Computed values

Formula  Symmetry  Method  Result  lab value
TaLa3O7  Cmmm, #65  r²SCAN shifted to the HSE06 gap  refractive index at long wavelengths 2.03; electronic permittivity 4.12; refractive index at 589 nm 2.07; birefringence at long wavelengths 0.028; birefringence at 589 nm 0.030; Abbe number 36  -
SnTcP2O8  C2/m, #12  r²SCAN shifted to the HSE06 gap  refractive index at long wavelengths 1.97; electronic permittivity 3.90; refractive index at 589 nm 2.05; birefringence at long wavelengths 0.111; birefringence at 589 nm 0.147; Abbe number 16  -
NH6AsO4  I-42d, #122  r²SCAN shifted to the HSE06 gap  refractive index at long wavelengths 1.57; electronic permittivity 2.46; refractive index at 589 nm 1.58; birefringence at long wavelengths 0.071; birefringence at 589 nm 0.074; Abbe number 62  refractive index = 1.522 (at 589.3 nm, along c)
MgRb2At4  I4/mmm, #139  r²SCAN shifted to the HSE06 gap + spin-orbit coupling  refractive index at long wavelengths 2.03; electronic permittivity 4.12; refractive index at 589 nm 2.24; birefringence at long wavelengths 0.003; birefringence at 589 nm 0.005; onset of direct absorption at 1 per μm 2.17 eV  -
GaGeBr5  Cc, #9  r²SCAN+rVV10 shifted to the HSE06 gap  refractive index at long wavelengths 2.03; electronic permittivity 4.11; refractive index at 589 nm 2.12; birefringence at long wavelengths 0.066; birefringence at 589 nm 0.102; Abbe number 13  -
C11H16O5  P-1, #2  r²SCAN+rVV10 shifted to the HSE06 gap  refractive index at long wavelengths 1.59; electronic permittivity 2.53; refractive index at 589 nm 1.60; birefringence at long wavelengths 0.072; birefringence at 589 nm 0.075; Abbe number 66  -
C26H22CuN8O12  P-1, #2  r²SCAN+rVV10 shifted to the HSE06 gap  refractive index at long wavelengths 1.69; electronic permittivity 2.86; refractive index at 589 nm 1.72; birefringence at long wavelengths 0.224; birefringence at 589 nm 0.240; Abbe number 37  -
K2HgNpCl6  R3  r²SCAN+rVV10 shifted to the HSE06 gap  refractive index at long wavelengths 1.71; electronic permittivity 2.93; refractive index at 589 nm 1.77; birefringence at long wavelengths 0.012; birefringence at 589 nm 0.020; onset of direct absorption at 1 per μm 2.59 eV  -
Hg3AgSbO6  R-3c, #167  r²SCAN shifted to the HSE06 gap  refractive index at long wavelengths 2.14; electronic permittivity 4.60; refractive index at 589 nm 2.23; birefringence at long wavelengths 0.129; birefringence at 589 nm 0.139; onset of direct absorption at 1 per μm 3.16 eV  -
Li3InRh2O6  C2/m  r²SCAN shifted to the HSE06 gap  refractive index at long wavelengths 2.20; electronic permittivity 4.84; refractive index at 589 nm 2.27; birefringence at long wavelengths 0.202; birefringence at 589 nm 0.231; Abbe number 21  -
rock salt KI  -  r²SCAN+rVV10 shifted to the HSE06 gap  refractive index at long wavelengths 1.72; electronic permittivity 2.97; refractive index at 589 nm 1.76; Abbe number 27; onset of direct absorption at 1 per μm 5.04 eV; calculated onset above band gap 0.01 eV  refractive index = 1.667 (cubic, at 589 nm), electronic permittivity = 2.62 (square of refractive index)
KLi2BO3  Pnma  r²SCAN shifted to the HSE06 gap  refractive index at long wavelengths 1.55; electronic permittivity 2.41; refractive index at 589 nm 1.56; birefringence at long wavelengths 0.033; birefringence at 589 nm 0.034; Abbe number 65  -
K3Pr2ErTe6  C2/m  r²SCAN+rVV10 shifted to the HSE06 gap  refractive index at long wavelengths 2.50; electronic permittivity 6.27; refractive index at 589 nm 2.84; birefringence at long wavelengths 0.185; birefringence at 589 nm 0.347; onset of direct absorption at 1 per μm 2.69 eV  -
VHfO4F  C2/m, #12  r²SCAN shifted to the HSE06 gap  refractive index at long wavelengths 2.00; electronic permittivity 4.01; refractive index at 589 nm 2.06; birefringence at long wavelengths 0.146; birefringence at 589 nm 0.161; Abbe number 26  -
CuSrK2Cl5  Cmc2_1, #36  r²SCAN+rVV10 shifted to the HSE06 gap  refractive index at long wavelengths 1.67; electronic permittivity 2.80; refractive index at 589 nm 1.70; birefringence at long wavelengths 0.028; birefringence at 589 nm 0.033; Abbe number 41  -
KC2N3  P21/c  r²SCAN shifted to the HSE06 gap  refractive index at long wavelengths 1.75; electronic permittivity 3.06; refractive index at 589 nm 1.80; birefringence at long wavelengths 0.546; birefringence at 589 nm 0.611; Abbe number 22  -
CaB2F8  R-3, #148  r²SCAN+rVV10 shifted to the HSE06 gap  refractive index at long wavelengths 1.39; electronic permittivity 1.92; refractive index at 589 nm 1.39; birefringence at long wavelengths 0.003; birefringence at 589 nm 0.003; Abbe number 150  CaB2F8 (Pbca): refractive index = 1.36 (single crystal, at 589 nm, middle principal value), size of the birefringence = 0.002 (single crystal, at 589 nm)
MnCaNa2Cl6  R3, #146  r²SCAN+U+rVV10 shifted to the HSE06 gap  refractive index at long wavelengths 1.68; electronic permittivity 2.83; refractive index at 589 nm 1.70; birefringence at long wavelengths 0.003; birefringence at 589 nm 0.003; Abbe number 43  -
Ti3O5  P1, #1  r²SCAN+U shifted to the HSE06 gap  refractive index at long wavelengths 2.42; electronic permittivity 5.85; refractive index at 589 nm 1.98; birefringence at long wavelengths 0.384; birefringence at 589 nm 0.504; onset of direct absorption at 1 per μm 1.41 eV  Ti3O5 (C2/m): refractive index = 2.19 (at 589 nm, least principal value)
Cr2ScTlO8  P-3m1, #164  r²SCAN shifted to the HSE06 gap  refractive index at long wavelengths 2.06; electronic permittivity 4.26; refractive index at 589 nm 2.16; birefringence at long wavelengths 0.006; birefringence at 589 nm 0.009; Abbe number 15  -
AlBa3As3  Cmce, #64  r²SCAN+rVV10 shifted to the HSE06 gap  refractive index at long wavelengths 2.89; electronic permittivity 8.34; refractive index at 589 nm 3.39; birefringence at long wavelengths 0.118; birefringence at 589 nm 0.058; onset of direct absorption at 1 per μm 1.40 eV  -
C10H14CdN8O2  P-1, #2  r²SCAN+rVV10 shifted to the HSE06 gap  refractive index at long wavelengths 1.68; electronic permittivity 2.83; refractive index at 589 nm 1.71; birefringence at long wavelengths 0.293; birefringence at 589 nm 0.318; Abbe number 38  -
K4CaPu3O12  Im-3m  r²SCAN shifted to the HSE06 gap  refractive index at long wavelengths 2.25; electronic permittivity 5.04; refractive index at 589 nm 2.70; onset of direct absorption at 1 per μm 2.32 eV; calculated onset above band gap 0.22 eV; onset of direct absorption at 10 per μm 2.34 eV  -
Cs3B3O4(OH)4·2H2O  Cmc2_1, #36  r²SCAN shifted to the HSE06 gap  refractive index at long wavelengths 1.58; electronic permittivity 2.49; refractive index at 589 nm 1.59; birefringence at long wavelengths 0.027; birefringence at 589 nm 0.028; Abbe number 74  -
RbCaI3  Cmcm  r²SCAN+rVV10 shifted to the HSE06 gap  refractive index at long wavelengths 1.87; electronic permittivity 3.50; refractive index at 589 nm 1.92; birefringence at long wavelengths 0.008; birefringence at 589 nm 0.010; Abbe number 26  -
RbAgPaTe3  P21/m  r²SCAN+rVV10 shifted to the HSE06 gap  refractive index at long wavelengths 2.57; electronic permittivity 6.62; refractive index at 589 nm 2.84; birefringence at long wavelengths 0.231; birefringence at 589 nm 0.369; onset of direct absorption at 1 per μm 1.51 eV  -
Sr3Tl2O6  Pbam, #55  r²SCAN shifted to the HSE06 gap  refractive index at long wavelengths 2.17; electronic permittivity 4.69; refractive index at 589 nm 2.35; birefringence at long wavelengths 0.057; birefringence at 589 nm 0.109; onset of direct absorption at 1 per μm 2.38 eV  -
KTi(SO4)2·H2O  P2_1/m, #11  r²SCAN+U shifted to the HSE06 gap  refractive index at long wavelengths 1.64; electronic permittivity 2.68; refractive index at 589 nm 1.65; birefringence at long wavelengths 0.039; birefringence at 589 nm 0.041; Abbe number 48  -
LiGeTe2  P-1, #2  r²SCAN+rVV10 shifted to the HSE06 gap  refractive index at long wavelengths 2.99; electronic permittivity 8.94; refractive index at 589 nm 3.44; birefringence at long wavelengths 0.336; birefringence at 589 nm 0.661; onset of direct absorption at 1 per μm 1.43 eV  -
Co2O3  Pbca, #61  r²SCAN+U shifted to the HSE06 gap  refractive index at long wavelengths 2.69; electronic permittivity 7.22; refractive index at 589 nm 2.86; birefringence at long wavelengths 0.049; birefringence at 589 nm 0.065; Abbe number 13  -
Rb6SnCl8  R-3  r²SCAN+rVV10 shifted to the HSE06 gap  refractive index at long wavelengths 1.69; electronic permittivity 2.84; refractive index at 589 nm 1.72; birefringence at long wavelengths 0.003; birefringence at 589 nm 0.003; Abbe number 26  -
(NO2)TaF6  Cmmm  r²SCAN+rVV10 shifted to the HSE06 gap  refractive index at long wavelengths 1.56; electronic permittivity 2.44; refractive index at 589 nm 1.58; birefringence at long wavelengths 0.237; birefringence at 589 nm 0.247; Abbe number 59  -